Calculated properties

With r²SCAN, we obtain for Nb$_4$GaB in P4/mcc, #124 a resistivity times mean free path along worst axis of 18.6 ×10⁻¹⁶ Ω m². With r²SCAN, we obtain for Ba$_2$SrAg in P2$_1$2$_1$2$_1$, #19 an energy above hull of 14 meV/atom, a cohesive energy of 2.32 eV/atom and a density of 4.05 g/cm³. With r²SCAN, we obtain for Pr$_3$UO$_6$Cl$_3$ in P6$_3$/m, #176 a formation energy of -3.35 eV per atom. With PET-MAD-S 1.6 (machine-learned potential), we obtain for ordered Sn$_{0.25}$Ge$_{0.75}$Te$_2$ in P-4, #81 (remark: doubtful: it relaxed to a cell whose proportions differ from the given one's by over 8%) a shear modulus (Hill average) of 10.09 GPa, a Young's modulus (Hill average) of 24.79 GPa, an elastic constant C11 of 25.65 GPa, an elastic constant C12 of 2.17 GPa, an elastic constant C13 of 16.38 GPa and an elastic constant C33 of 31.83 GPa. With PBEsol, we obtain for AgIr$_2$Cu in P4/mmm, #123 a density of states within about 0.2 eV of the Fermi level of 1.520 states/eV per atom, a mean Fermi velocity of 3.127 10⁵ m/s, a shear modulus (Hill average) of 62.92 GPa, a Young's modulus (Hill average) of 173.2 GPa, an elastic constant C11 of 359.9 GPa and an elastic constant C12 of 206.9 GPa. Calculations on XeF$_2$ in I4/mmm, #139 with r2SCAN+rVV10 yield a distance to the next valence band of 0.00 eV. Calculations on Mg$_2$Cd$_3$ZnTe$_6$ in P-4m2, #115 with PET-MAD-S 1.6 (machine-learned potential) yield a bulk modulus of 39 GPa. With r²SCAN, we obtain for Mg3ReN4 in Pmn21 an energy above hull of 16 meV/atom, a cohesive energy of 4.75 eV/atom, a density of 5.09 g/cm³ and a formation energy with spin-orbit coupling of -0.762 eV/atom. Calculations on TlNiMo$_2$O$_8$ in P-3m1, #164 with r2SCAN+U yield a mean electron effective mass of 5.90 electron masses. With r2SCAN+SOC, we obtain for TaV3Se8 in R-3m an orbital moments (spins along c, V) of -0.025 μB. Calculations on ordered Mg$_{0.2}$Hg$_{0.8}$S(001) in I-4m2, #119 (half a plane of Hg termination above S, Hg, S, Hg, S and Mg, from the bulk band edges) with r2SCAN+rVV10 yield a surface ionization energy of 5.66 eV. Calculations on ordered Ga$_{0.1875}$Al$_{0.8125}$ in Amm2, #38 with r²SCAN yield a states at the Fermi level per eV per atom of its element (Ga 4s) of 0.13, a states at the Fermi level per eV per atom of its element (Ga 4p) of 0.23 and a states at the Fermi level per eV per atom of its element (Al 3p) of 0.24.